Calculations on ordered Ge0.1875Si0.8125 [P1] with DFT (r2SCAN) (remark: signs depend on the cell's orientation) yield a clamped-ion electro-optic coefficient r33 of 0.02 pm/V, a clamped-ion electro-optic coefficient r22 of 0.01 pm/V, a clamped-ion electro-optic coefficient r11 of 0.00 pm/V, a clamped-ion electro-optic coefficient r43 of 0.01 pm/V, a clamped-ion electro-optic coefficient r32 of 0.01 pm/V and a clamped-ion electro-optic coefficient r13 of 0.00 pm/V.
With r²SCAN and r²SCAN+rVV10, we obtain for CdZnTe2 [P-4m2] (remark: signs depend on the cell's orientation) a clamped-ion electro-optic coefficient r51 of 4.08 pm/V and a clamped-ion electro-optic coefficient r13 of 4.10 pm/V.
With DFT (r2SCAN), we obtain for As4GeS8 [F-43m] (remark: signs depend on the cell's orientation) a clamped-ion electro-optic coefficient r41 of 0.70 pm/V.
With DFT (r2SCAN), we obtain for TaRhSn [F-43m] (remark: signs depend on the cell's orientation) a clamped-ion electro-optic coefficient r41 of -0.97 pm/V.
Calculations on Br7Nb3S [P3m1] with r²SCAN and r²SCAN+rVV10 (remark: signs depend on the cell's orientation) yield a clamped-ion electro-optic coefficient r33 of 25.3 pm/V, a clamped-ion electro-optic coefficient r51 of -2.16 pm/V, a clamped-ion electro-optic coefficient r13 of -1.52 pm/V and a clamped-ion electro-optic coefficient r22 of 0.09 pm/V.
With DFT (r2SCAN), we obtain for Cl2H12Sr7 [P-6] (remark: signs depend on the cell's orientation) a clamped-ion electro-optic coefficient r11 of -0.16 pm/V and a clamped-ion electro-optic coefficient r22 of -0.10 pm/V.
Calculations on ordered GaAs0.75P0.25 [P-43m] with DFT (r2SCAN) (remark: signs depend on the cell's orientation) yield a clamped-ion electro-optic coefficient r41 of 2.80 pm/V.
With r²SCAN and r²SCAN+rVV10, we obtain for Sr2CaP2 [Cmc21] (remark: signs depend on the cell's orientation) a clamped-ion electro-optic coefficient r23 of 0.61 pm/V, a clamped-ion electro-optic coefficient r13 of 0.25 pm/V, a clamped-ion electro-optic coefficient r42 of 0.60 pm/V, a clamped-ion electro-optic coefficient r33 of -0.62 pm/V and a clamped-ion electro-optic coefficient r51 of 0.24 pm/V.